With r2SCAN+rVV10 and r2SCAN, we obtain for SSe in P1, triclinic a mean LO phonon frequency ω_LO of 20 meV.
Calculations on S₄Sc₂Zn thiospinel with r2SCAN yield a mean LO phonon frequency ω_LO of 44 meV.
Calculations on MgSiAsP in I212121 with r2SCAN yield a mean LO phonon frequency ω_LO of 50 meV.
With r2SCAN, we obtain for CdZnO2 in Cmc21 a mean LO phonon frequency ω_LO of 58 meV.
Calculations on AgSeSrTe₂Y in Cmcm, orthorhombic with r2SCAN+rVV10 and r2SCAN yield a mean LO phonon frequency ω_LO of 21 meV.
Calculations on NaP in P212121 with r2SCAN yield a mean LO phonon frequency ω_LO of 20 meV.
Calculations on ordered Ba₀.₂₅Ca₀.₇₅Te in P6₃/mmc, hexagonal with r2SCAN+rVV10 and r2SCAN yield a mean LO phonon frequency ω_LO of 25 meV.
With r2SCAN+rVV10 and r2SCAN, we obtain for Mo2Te3Se in P3m1 a mean LO phonon frequency ω_LO of 30 meV.
Calculations on Ba₅ClO₁₅Re₃ in P6₃cm, hexagonal with r2SCAN yield a mean LO phonon frequency ω_LO of 38 meV.
With r2SCAN, we obtain for defect chalcopyrite Al₂HgS₄ a mean LO phonon frequency ω_LO of 29 meV.
With r2SCAN, we obtain for N₃PSr₂ in Cmce, orthorhombic a mean LO phonon frequency ω_LO of 61 meV.
Calculations on AlLa₃Te₆ in Cmc2₁, orthorhombic with r2SCAN+rVV10 and r2SCAN yield a mean LO phonon frequency ω_LO of 21 meV.
With r2SCAN+rVV10 and r2SCAN, we obtain for NdRbTe₂ in R3̄m, rhombohedral a mean LO phonon frequency ω_LO of 19 meV.
Calculations on CuNSr in Pnma, orthorhombic with r2SCAN yield a mean LO phonon frequency ω_LO of 35 meV.
Calculations on O₈Pd₃Sr₂ in R3̄m, rhombohedral with r2SCAN yield a mean LO phonon frequency ω_LO of 56 meV.